r2SCAN with HSE06 band edges run on wurtzite BeTe [P63mc], Ga on Be's site finished: zero-phonon energy for hole capture at a centre of charge 0 = 1.94 eV, structural relaxation energy after a defect of charge 0 captures a hole = 0.22 eV, average phonon energy ⟨ħω⟩ for hole trapping at a defect of charge 0 = 33 meV, Huang–Rhys factor (lower bound) for hole capture in the 0 charge state = 6.8, classical activation barrier to radiationless hole capture at a centre of charge 0 = 3.30 eV, peak emission energy Eem for hole capture at charge 0 (if radiative) = 1.71 eV
r2SCAN with HSE06 band edges run on BaSbO(BO3) [Pnma], Si on B's site finished: zero-phonon energy for hole capture at a centre of charge 0 = 2.66 eV, structural relaxation energy after a defect of charge 0 captures a hole = 1.73 eV, average phonon energy ⟨ħω⟩ for hole trapping at a defect of charge 0 = 37 meV, classical activation barrier to radiationless hole capture at a centre of charge 0 = 0.12 eV, peak emission energy Eem for hole capture at charge 0 (if radiative) = 0.92 eV, PL band width W(300 K) for hole capture by the 0 state = 0.76 eV
r2SCAN with HSE06 band edges run on RuPSe [P21/c], fluorine replacing selenium (F_Se) finished: zero-phonon energy for electron capture at a centre of charge +1 = 0.50 eV, relaxation energy for electron capture in charge state +1 = 0.22 eV, mean phonon energy ħω for electron capture at q = +1 = 32 meV, lower bound to the Huang-Rhys S factor for electron capture at a centre in charge state +1 = 6.9, classical barrier for electron capture by multiphonon emission at a center of charge +1 = 0.09 eV, luminescence band maximum for radiative capture of an electron by the defect with charge +1 = 0.28 eV
r2SCAN with HSE06 band edges run on orthorhombic dibarium silicate, nickel replacing silicon (Ni_Si) finished: zero-phonon energy for hole capture at a centre of charge -2 = 3.91 eV, structural relaxation energy after a defect of charge -2 captures a hole = 1.18 eV, average phonon energy ⟨ħω⟩ for hole trapping at a defect of charge -2 = 54 meV, Huang–Rhys factor (lower bound) for hole capture in the -2 charge state = 22.0, classical activation barrier to radiationless hole capture at a centre of charge -2 = 1.58 eV, peak emission energy Eem for hole capture at charge -2 (if radiative) = 2.73 eV